Simulation summary

Within WC, TiMo₂NbSi₄ (space group Pmm2, orthorhombic) is found to have a unit-cell volume (8 atoms) of 118.5 Å³.

Within PET-OMAD-S (machine-learned potential), rocksalt PbTe is found to have a unit-cell volume of 267.1 Å³ and a number of formula units Z of 4.

ZrTi₃N₄ (space group C2/m, monoclinic) was studied in PBE, where its unit-cell volume equals 163.5 Å³ and its number of atoms in the cell equals 16.

Ta3NbZn4 (space group I4mm) was studied in HSE03, where its unit-cell volume equals 271.9 Å³ and its number of atoms in the cell equals 16.